First-principles data

SnCdAg2Te2Se2 (Fmm2)
functional: r²SCANh
volume of the conventional unit cell: 985.0 Å³
number of atoms in the cell: 32

SnGeO4 (Pmmm)
functional: SCAN
volume of the conventional unit cell (12 atoms): 129.4 Å³
volume per atom: 10.78 Å³

barium tin zirconium oxide BaSnZr2O6 (P4/mmm)
functional: PBE
volume of the conventional unit cell: 148.8 Å³
number of atoms in the cell: 10

intermetallic Rh3CuIn4 (P4/mmm)
functional: rev-vdW-DF2
volume of the conventional unit cell (8 atoms): 133.4 Å³

intermetallic Ti6HfAl (P-6m2)
functional: MACE-MPA-0 (machine-learned potential)
volume of the conventional unit cell: 140.1 Å³
number of formula units Z: 1

molybdenum silicide Mo2Si (I4/mcm)
functional: PBEsol
volume of the conventional unit cell: 170.9 Å³
number of formula units Z: 4

indium aluminum carbide InAl2C (P63/mmc)
functional: r2SCAN
volume of the conventional unit cell (8 atoms): 118.2 Å³
volume per atom: 14.77 Å³

antiperovskite TlTi3C
functional: PBEsol
volume of the conventional unit cell (5 atoms): 74.55 Å³
volume per atom: 14.91 Å³

Ti2CuH2 (I4/mmm)
functional: r2SCAN
volume of the conventional unit cell: 99.80 Å³
number of atoms in the cell: 10

Ag4SrPSb (R3m)
functional: PBE
volume of the conventional unit cell (hexagonal axes, Z = 3): 468.4 Å³

RhPtSe2I2 (P2/m)
functional: r²SCAN+rVV10
volume of the conventional unit cell (Z = 2): 329.2 Å³

NaCl-type SnS
functional: r²SCAN+rVV10
volume of the conventional unit cell: 193.1 Å³
number of atoms in the cell: 8